Formula  Space group  System  Functional  Remark  Result
LaCoO3  R-3c  -  r2SCAN+U  -  La-projected mean phonon frequency 134 cm^-1; Co-projected mean phonon frequency 310 cm^-1; O-projected mean phonon frequency 393 cm^-1
Pb6MoO12B2  Cmcm, no. 63  -  r2SCAN+rVV10  -  electron m* (∥ c) 0.65 m₀; electron mass parallel to the b-axis 0.98 m₀; conduction-band effective mass along a 1.1 m₀
stannite CuZn2GaSe4  I-42m  -  r2SCAN  -  effective e33 along the optimum direction 0.00 C/m2; largest longitudinal piezoelectric charge coefficient 0.1 pC/N; maximum shear piezoelectric coefficient d 0.3 pC/N; magnitude of dh 0.0 pC/N; piezoelectric voltage constant g33 maximized over crystal orientation 0.5 mV m/N; maximum thickness-mode electromechanical coupling coefficient k_t² 0.0 %
Ga3Au2Sc3  P-62m, no. 189  -  r2SCAN  -  unsigned quadrupole coupling constant (QCC) of Ga 26.7 MHz; frequency of the uppermost Ga NQR line 13.4 MHz
AgMgScY  F-43m, no. 216  -  r2SCAN  -  reflectance at 450 nm 46 %; reflectance at 550 nm 39 %; reflectance at 633 nm 42 %; reflectance at 650 nm 44 %
Hf2MnCu  Fm-3m  -  r2SCAN  -  density of states at the Fermi level 0.64 per eV per atom
zircon-type ScVO4  I41/amd  at 6 GPa  r2SCAN  -  static εr 15.6
melt-quenched amorphous Te36Ge35Se29  -  -  r2SCAN  a learned potential made the glass  dielectric constant κ (static) 15.181